Computed values

We ran r2SCAN+rVV10 on C10H12O2 (P-1) and found that its electron effective mass at 8° from the normal to the ac plane is 1.2 m0, its electron effective mass at 19° from the normal to the bc plane is 2.4 m0 and its electron effective mass along a direction 19° from [001] is 6.7 m0.